[r2SCAN+U] MgNiO3 (space group R-3), temperature: 300: lattice thermal conductivity along c at 300 K by the Boltzmann equation in r2SCAN+U = 18.81 W/(m K), rise in the lattice thermal conductivity in r2SCAN+U at 300 K with one isotope of each element = 2.7 %